{"formula": "Pt(100) on InGaSb2(001) [zincblende (100)]", "xc": "r2SCAN+rVV10", "shortest distance across the interface [angstrom]": 2.48, "interface dipole [eV]": 1.41}
{"formula": "Fe2Ni8Cu", "sg": "C2/m, #12", "xc": "r²SCAN", "worst-axis ρ0λ [×10⁻¹⁶ Ω m²]": 10.7, "transport spin polarization [%]": 80}
{"formula": "YCr2Si2", "sg": "I4/mmm, #139", "xc": "r²SCAN", "mean Y on-site force constant [N/m]": 125, "mean Cr on-site force constant [N/m]": 152, "mean Si on-site force constant [N/m]": 170}
{"formula": "Sr2Ni2Au", "sg": "Immm, #71", "xc": "r²SCAN", "real part of the dielectric function at 633 nm": -0.84, "ε2 at 633 nm": 16}
{"formula": "alpha-copper diarsenate", "xc": "r²SCAN", "per-atom electron population of the occupied Cu(3d) states": 9.2, "Cu 3d-band center vs. VBM (occupied states) [eV]": -1.87, "per-atom electron population of the occupied As(4s) states": 0.5, "As 4s-band center vs. VBM (occupied states) [eV]": -9.86, "per-atom electron population of the occupied As(4p) states": 1.2, "As 4p-band center vs. VBM (occupied states) [eV]": -5.86}
{"formula": "Ag2CdSiSe4", "sg": "I-42m, #121", "xc": "GGA-PBEsol", "wavenumber of the lowest-lying optical phonon at the Brillouin zone centre (negative if imaginary) [cm-1]": 26.35}
{"formula": "Ni9AlGe2", "sg": "P4/mmm", "xc": "r²SCAN", "zz component of the Al electric-field-gradient tensor in its principal axis system [×10²¹ V/m²]": -0.07, "EFG asymmetry (Al)": 0.00, "magnitude of CQ(Al) [MHz]": 0.237, "frequency of the uppermost Al NQR line [MHz]": 0.071, "zz component of the Ge electric-field-gradient tensor in its principal axis system [×10²¹ V/m²]": 0.36, "EFG asymmetry (Ge)": 0.00}
{"formula": "MgSc2SnO6", "sg": "R3, #146", "case": "at T = 600 K", "xc": "r²SCAN", "lattice contribution to the thermal conductivity parallel to a [W/m·K]": 5.2, "κL along b [W/m·K]": 5.2, "κph ∥ c [W/m·K]": 5.0}